First-principles data

Crystal & Space group & System & Method & Remark & Result \\
\hline
chalcopyrite BeSiN$_2$ & I$\bar{4}$2d & Si-on-N antisite (Si$_{\mathrm{N}}$) & r²SCAN with HSE06 band edges & - & zero-phonon line for hole capture in charge state -1 3.80 eV; relaxation energy for hole capture in charge state -1 0.59 eV; average phonon energy ⟨ħω⟩ for hole trapping at a defect of charge -1 104 meV; lower bound to the Huang-Rhys S factor for hole capture at a centre in charge state -1 5.7; classical barrier ΔE$_b$ for non-radiative hole capture in the -1 charge state 4.33 eV; luminescence peak if a centre of charge -1 captures a hole radiatively 3.21 eV \\
MgNb$_2$Co$_3$Bi$_3$ & Cc & - & r2SCAN & - & principal component of the electric field gradient at the magnesium site -0.35 ×10²¹ V/m²; η of the EFG at Mg 0.19; size of the Mg NMR quadrupolar coupling C$_Q$ 1.67 MHz; max. NQR freq. (Mg) 0.496 MHz \\
YSbO$_4$ & P2$_1$/c & - & r2SCAN & - & softest optical mode frequency at q = 0 (negative if unstable) 68.46 cm⁻¹; average high-frequency dielectric constant 3.935; mean long-wavelength refractive index 1.984 \\
BaMgGa$_3$ & I$\bar{4}$m2 & - & r2SCAN & - & mean atomic volume 24 Å^3/atom \\
In$_2$S$_3$ & I4$_1$md & - & G₀W₀@r²SCAN (with r²SCAN's spin-orbit coupling added) & - & smallest direct bandgap in single-shot GW (G₀W₀) with spin–orbit effects 3.41 eV; theoretical offset of the smallest direct gap above the band gap in G0W0 with SOC 0.00 eV \\
BiSnGeO$_5$ & P1 & - & r²SCAN+rVV10 & - & density 7.96 g/cm^3; energy above the lowest-energy combination of other phases 66 meV atom⁻¹; atomisation energy per atom 4.72 eV/atom \\
AmPO4 & P21/c & - & r2SCAN & - & hole mass 13° off the a-axis 9.3 m_0; b-axis hole effective mass 21 m_0; effective hole mass along a direction tilted 13° from the normal to the a–b plane 22 m_0 \\
ZnTl2SnAs4 & I-42m & - & r²SCAN50 & doubtful: the run may have ended in a false, metastable or unconverged electronic or spin state & theoretical lowest direct bandgap 0.548 eV \\
Ag2As2O7 & C2/m & - & r2SCAN & - & effective hole mass along a direction tilted 26° from the normal to the a–b plane 1.4 m_0; b-axis hole effective mass 4.5 m_0; m$_h$* along [10$\bar{1}$] 16 m_0 \\
C16H14MnN8 & P21/c & - & r²SCAN+rVV10 & - & magnetic ordering temperature in the mean-field approximation 7.5 K; Weiss temperature θ$_W$ -7.5 K; magnon bandwidth 0.78 meV; largest spin-wave velocity 0.86 km s⁻¹ \\
ThAu$_2$Si$_2$ & I4/mmm & - & r2SCAN & - & ε$_2$ at 0.5 eV excluding the intraband (Drude) term 26; ε$_2$ at 0.75 eV excluding the intraband (Drude) term 26; ε$_2$ at 1 eV excluding the intraband (Drude) term 32; ε$_2$ at 1.25 eV excluding the intraband (Drude) term 25; ε$_2$ at 1.5 eV excluding the intraband (Drude) term 21; ε$_2$ at 2 eV excluding the intraband (Drude) term 23 \\
BaPd$_2$In & R$\bar{3}$m & - & r2SCAN & - & plasma frequency 4.81 eV; Fermi-surface rms average of v$_F$ 6.69 ×10⁵ m/s; figure of merit ρ$_{0λ}$ 15.4 ×10⁻¹⁶ Ω m²; minimum plasma frequency 2.19 eV; maximum plasma frequency 5.69 eV; resistivity × MFP along the best axis 11.4 ×10⁻¹⁶ Ω m² \\